{"compound": "Bi2Au4Sr3", "space_group": "C2/m", "method": "r2SCAN+rVV10", "energy above hull [meV/atom]": 28, "cohesive energy [eV/atom]": 3.69, "states at Fermi level [per eV per atom]": 0.27, "unenhanced Sommerfeld coefficient [mJ/(mol K²)]": 5.76, "density [g/cm³]": 9.78, "formation energy with spin-orbit coupling [eV/atom]": -0.764}
{"compound": "IrBaP", "space_group": "Cmce", "method": "r2SCAN", "energy above hull [meV/atom]": 0.0, "cohesive energy [eV/atom]": 5.29, "states at Fermi level [per eV per atom]": 0.34, "unenhanced Sommerfeld coefficient [mJ/(mol K²)]": 2.43, "density [g/cm³]": 8.05, "formation energy with spin-orbit coupling [eV/atom]": -1.101}
{"compound": "CuFeSb", "space_group": "P4/nmm", "method": "r2SCAN", "isochoric heat capacity (50 K) [J/(mol K)]": 24.6, "isochoric heat capacity (100 K) [J/(mol K)]": 52.2, "isochoric heat capacity (200 K) [J/(mol K)]": 67.8, "isochoric heat capacity (298 K) [J/(mol K)]": 71.4, "isochoric heat capacity (600 K) [J/(mol K)]": 74.1, "isochoric heat capacity (1000 K) [J/(mol K)]": 74.4}
{"compound": "ZrMoN", "space_group": "P4/nmm", "system": "-0.5% uniaxial strain along [110]", "method": "PBEsol+DMFT", "electronic heat capacity coefficient γ [mJ/(mol K²)]": 2.988}